First-principles data

Formula	Space group	Case	Method	Result
Sc2W3O12	Pbcn	O vacancy, site 8d at 0.24 0.32 0.49	r²SCAN with HSE06 band edges	number of unpaired electrons (q = +2) 0.00; number of unpaired electrons (q = +1) 1; number of unpaired electrons (q = 0) 0.00
HfPu2Tl3Se6	C2/m	-	r²SCAN+rVV10	electric field gradient (EFG) V_zz at hafnium nuclei 4.58 ×10²¹ V/m²; η_Q(Hf) 0.82; magnitude of the Hf quadrupole coupling constant 373 MHz; highest zero-field quadrupole resonance frequency of the Hf nuclei 74.2 MHz
SrPdZn2Al	Imm2	-	r2SCAN	N(E_F) 0.49 per eV per atom
Ga2Te5	Cmc21	sheet, 2 layers	r²SCAN+D3(BJ)	cleavage energy E_cl 0.31 J/m²